DFT results

Compound & Symmetry & Method & Result \\
\hline
Y3La & P-6m2 & HSE06 & volume of the unit cell (Z = 1) 140.4 Å³ \\
Rh2MgYGe2 & P-3m1 & r2SCAN+SOC & volume of the unit cell (Z = 1) 104.6 Å³ \\
InHg7S6Cl5 & P-1 & r2SCAN+D3 & volume of the unit cell 961.4 Å³; number of formula units Z 2; volume per atom 25.30 Å³ \\
MgCa12O13 & R-3 & r2SCAN+rVV10 & volume of the unit cell (hexagonal axes, Z = 3) 1041 Å³; volume per atom 13.34 Å³ \\
WZ InP & - & Vashishta (force field) & volume of the unit cell 103.4 Å³; number of formula units Z 2 \\
BaMgAg2Al2 & P-3m1 & r2SCAN+SOC & volume of the unit cell (Z = 1) 144.4 Å³; volume per atom 24.07 Å³ \\
MgRb2CsI5 & Immm & r2SCAN+D3(BJ)-ATM & volume of the unit cell 825.3 Å³; number of atoms in the cell 18 \\
Ti3Si5Ge & C2 & r2SCAN+SOC & volume of the unit cell 257.1 Å³; number of formula units Z 2 \\
MgTe6O13 & R-3 & r2SCAN & volume of the unit cell (hexagonal axes) 1727 Å³; number of atoms in the cell 120 \\
Hf8CsN10 & R-3m & r2SCAN+rVV10 & volume of the unit cell (hexagonal axes) 1639 Å³; number of atoms in the cell 114; volume per atom 14.38 Å³ \\
CuCoMo6 & Pm-3 & EAM (force field) & volume of the unit cell 123.3 Å³; number of formula units Z 1 \\
Sn4Au2Ni & C2/m & PBEsol & volume of the unit cell (Z = 2) 302.3 Å³; volume per atom 21.59 Å³ \\